Lu$_{2}$ZrO$_{4}$Te (space group P4/mmm) | r²SCAN | volume of the unit cell (Z = 1) 121.3 Å³
CuNbAl$_{2}$ (space group P4/mmm) | MS1 | volume of the unit cell 58.83 Å³ | number of formula units Z 1
SnH$_{2}$F$_{2}$ (space group C2/c) | PET-MAD-S 1.6+D3(BJ) (machine-learned potential) (remark: doubtful: it relaxed to a cell whose proportions differ from the given one's by over 8%) | volume of the unit cell (20 atoms) 276.4 Å³ | volume per atom 13.82 Å³
Y4N3 (space group R-3m) | r²SCAN | volume of the unit cell (hexagonal axes, Z = 3) 364.4 Å³
Be$_{2}$SiAs$_{2}$Te (space group I-4m2) | r2SCAN+rVV10 | volume of the unit cell 238.4 Å³ | number of atoms in the cell 12
AuAl$_{3}$As$_{2}$Te$_{2}$ (space group P-4m2) | r2SCAN+rVV10 | volume of the unit cell (Z = 1) 208.5 Å³ | volume per atom 26.06 Å³
La$_{4}$SnI$_{5}$ (space group C2/m) | r2SCAN+rVV10 | volume of the unit cell 795.0 Å³ | number of formula units Z 2
La$_{2}$CuInS$_{5}$ (space group Pnma) | r²SCAN | volume of the unit cell (Z = 4) 778.0 Å³ | volume per atom 21.61 Å³
HfZr2Se3S3 (space group Cm) | rev-vdW-DF2 | volume of the unit cell (18 atoms) 427.6 Å³
RuCoAl (space group I4mm) | PBEsol | volume of the unit cell (6 atoms) 74.79 Å³
InGeTe$_{2}$ (space group R-3m) | r2SCAN+rVV10 | volume of the unit cell (hexagonal axes) 334.1 Å³ | number of formula units Z 3 | volume per atom 27.84 Å³
CsRbSCl$_{6}$ (space group I-4m2) | WC | volume of the unit cell (18 atoms) 497.4 Å³
Cd$_{4}$Be$_{3}$Si$_{3}$O$_{12}$S (space group P-43n) | r²SCAN | volume of the unit cell 606.7 Å³ | number of atoms in the cell 46 | volume per atom 13.19 Å³
δ-LiV$_{2}$O$_{5}$ (space group Cmcm) | r²SCAN | volume of the unit cell (32 atoms) 397.4 Å³
ZrTiAuN (space group Cmcm) | r²SCAN | volume of the unit cell 233.9 Å³ | number of formula units Z 4 | volume per atom 14.62 Å³
CsAgCdTe2 (space group I-4m2) | PBEsol | volume of the unit cell (Z = 2) 321.7 Å³
B20 RuGe (space group P213) | PET-MAD-S 1.6 (machine-learned potential) | volume of the unit cell 115.5 Å³ | number of formula units Z 4 | volume per atom 14.44 Å³
SrAlGaS$_{2}$Se$_{2}$ (space group Ama2) | PBEsol | volume of the unit cell 686.7 Å³ | number of formula units Z 4
rocksalt HfC (space group Fm-3m) | PBEsol | volume of the unit cell (Z = 4) 97.93 Å³
MgZnZr$_{2}$Rh$_{2}$ (space group Imma) | MACE-MPA-0 (machine-learned potential) | volume of the unit cell 416.3 Å³ | number of formula units Z 4
Pd$_{2}$CuAgSn$_{8}$ (space group I4/mmm) | HSE06 | volume of the unit cell 558.9 Å³ | number of atoms in the cell 24 | volume per atom 23.29 Å³
Sc$_{2}$InN$_{3}$ (space group P-3m1) | r2SCAN0 | volume of the unit cell (Z = 1) 70.16 Å³
KOsF$_{6}$ (space group R-3) | PET-OMat-S (machine-learned potential) | volume of the unit cell (hexagonal axes, Z = 3) 390.4 Å³ | volume per atom 16.27 Å³
La$_{2}$Sn$_{5}$ (space group Cmmm) | PBE | volume of the unit cell 800.0 Å³ | number of atoms in the cell 28